With r2SCAN+rVV10, we obtain for Li₅BiSe₄ in #71 a formation energy of -1.1 eV/atom.

Calculations on Ca₂SnI₆ in #164 with r2SCAN+rVV10 yield a formation energy of -1.4 eV/atom.

Calculations on Mn₃Co₄Sn in #229 with DFT-PBE yield a formation energy of 0.0 eV/atom.

With DFT-r2SCAN, we obtain for CaPtAlSi2 in I4mm a formation energy of -0.7 eV/atom.

With DFT-PBEsol, we obtain for TiTaGe₂ in #47 a formation energy of -0.3 eV/atom.

Calculations on NbW₂ in #69 with SevenNet-0 (machine-learned potential) yield a formation energy of -0.1 eV/atom.

With r2SCAN+rVV10, we obtain for NaInCl₂F₂ in #13 a formation energy of -2.3 eV/atom.

With DFT-r2SCAN, we obtain for Fe₃CoSi₄ in #146 (NM calculation) a formation energy of -0.3 eV/atom.

Calculations on Cu₄TiS₄ in #121 with PET-OMAD-S (machine-learned potential) yield a formation energy of -0.7 eV/atom.

With DFT-r2SCAN, we obtain for ThCo₂GaGe in #129 a formation energy of -0.5 eV/atom.

With DFT-r2SCAN, we obtain for PdP₂O₆ in #53 a formation energy of -1.9 eV/atom.

With DFT-r2SCAN, we obtain for SrAg₂ZrF₈ in #97 a formation energy of -3.1 eV/atom.